DFT results

Q: What does r2SCAN give for Ca4SSe3 in P4/mmm?
A: The calculated band gap is 2.55 eV.

Task: estimate the rSCAN result for Al₄SnSiSe₂ in I4̄.
Answer: calculated band gap 1.19 eV

Task: estimate the r2SCAN+D4 result for Rb2K3AgO2Te in Pmm2 (+3% biaxial strain in the (100) plane).
Answer: calculated band gap 1.68 eV

Q: What does HSE06 give for BaSmAuTe₃ in Cmcm (remark: 4f levels left out)?
A: The calculated band gap is 1.12 eV.

Task: estimate the HSE06 result for TlScGeBr₆ in P312.
Answer: calculated band gap 3.48 eV

Task: estimate the LDA result for Hf₂SnS₄Se₂ in Cm (remark: doubtful: the gap is so narrow that the bands may be crossed or inverted).
Answer: calculated band gap 0.04 eV

Task: estimate the rVV10 result for CaClI in C2/m.
Answer: calculated band gap 3.88 eV

Task: estimate the DSH result for K₂ThSnS₄ in P2/m (with the lattice vectors of Tl₂ThSnS₄).
Answer: calculated band gap 2.29 eV

Task: estimate the r2SCAN result for In₃AlAs₄ in R3m (uniaxial ε_[112̄0] = +2.4%, ε⊥ = 0).
Answer: calculated band gap 0.34 eV

Q: What does HSE06 give for Rb₂BaIrO₄ in I4̄m2 (with the lattice vectors of K₂BaIrO₄)?
A: The calculated band gap is 2.26 eV.

Task: estimate the r2SCAN+rVV10 result for In₂NpBr₄Cl₂ in C2/m.
Answer: calculated band gap 1.41 eV

Task: estimate the r2SCAN result for In₃Ga₃PSb₅ in Pm (+1.6% axial strain in the [001] direction).
Answer: calculated band gap 0.00 eV

Q: What does HSE06 give for CsYZnBr₆ in P312?
A: The calculated band gap is 4.69 eV.

Task: estimate the HSE06 result for RbPtP in P6̄m2.
Answer: calculated band gap 0.00 eV

Task: estimate the HSE06 result for MgNb₄VO₁₂ in P1.
Answer: calculated band gap 1.36 eV

Q: What does PBEsol0 give for MgZnSe₂ in I4̄2d?
A: The calculated band gap is 3.62 eV.

Task: estimate the HSE06 result for C₃H₁₀N₂O₂ in Pna2₁.
Answer: calculated band gap 6.31 eV

Task: estimate the r2SCAN result for CrMnSi₄ in Cmmm.
Answer: calculated band gap 0.00 eV

Q: What does HSE06 give for Os2Ge3 in Pbcn?
A: The calculated band gap is 1.28 eV.

Task: estimate the GW (G0W0@PBEsol) result for the (010) surface of CdZnS2 in Pmc21 (6.9 Å film).
Answer: calculated band gap 3.62 eV

Task: estimate the r2SCAN result for CuInGa in P4₂/mmc.
Answer: calculated band gap 0.00 eV

Task: estimate the MN12-L result for PdNiGe₂ in P4mm.
Answer: calculated band gap 0.00 eV

Q: What does HSE06 give for NaGa₃SnP₄ in P3m1?
A: The calculated band gap is 1.37 eV.

Q: What does SG4 give for the (010) RbGeF₂Cl surface in P2₁/m (d_slab = 18.0 Å)?
A: The calculated band gap is 3.58 eV.